Formula & Space group & Case & Functional & Median free path (heat carriers) [nm] & Median speed (heat carriers) [km/s] & Median lifetime (heat carriers) [ps] \\
\hline
trigonal InNiAgF$_{6}$ & P$\bar{3}$1c, No. 163 & temperature: 300 K & r2SCAN+U & 6.7 & 1.6 & 3.9 \\